Computed values

crystal; symmetry; theory; remark; result
Sr4HfTiO8; Cmmm; r2SCAN; -; total spin moment 0.00 μB per formula unit
Sn2Cu3Co3; #25; rSCAN; another spin order may be lower; net magnetic moment 4.13 μB per formula unit
CoCrSi; #194; LAK; another spin order may be lower; net magnetic moment 3.10 μB per formula unit
VCaAs2O8; #12; PBEsol; other calculations of this phase find no net moment; magnetic moment 1.00 μB per formula unit
HfSc4N4; #87; LDA; -; total magnetic moment 0.00 μB/formula unit
RhMn3Se8; P-3m1; rVV10; another spin order may be lower; magnetic moment 8.40 μB/formula unit
Hf4N5; #87; PBE; -; total magnetic moment per formula unit 0.00 μB
RhCoP; #216; r2SCAN; -; net magnetic moment 0.00 μB per formula unit
Ga2MnO4; #74; r²SCAN+U; -; net moment 0.00 μB per formula unit
T-TaYO4; -; PBE; -; magnetic moment per formula unit 0.00 μB
Ta7Pb2C6; P-3m1; r2SCAN; -; magnetic moment 0.00 μB/formula unit
AgNiPt2; #123; r2SCAN; -; total spin moment 1.61 μB/formula unit
AuPd3BaK; #160; r2SCAN; -; net magnetic moment per formula unit 0.00 μB
Co2Si; #62; r2SCAN; -; magnetic moment 1.5 μB/formula unit
Co10Rh3Ir3; #5; r2SCAN; another spin order may be lower; magnetic moment 25.24 μB per formula unit
ThYLa2; #123; PBEsol; -; net moment per formula unit 0.00 μB